With BEEF-vdW, we obtain for 1T'-TaTe2 (C2/m) a conventional cell volume of 503.9 Å³ and a number of formula units Z of 6. With r2SCAN+rVV10, we obtain for KLaTe2 (R-3m) a cell volume (hexagonal axes, 12 atoms) of 460.4 Å³. Calculations on zinc-blende SiGe with GGA-PBEsol yield a unit cell volume of 170.1 Å³ and a number of formula units Z of 4. Calculations on SnGeP2 (I-42d) with r²SCAN yield a conventional cell volume of 363.4 Å³, a number of formula units Z of 4 and a volume per atom of 22.71 Å³.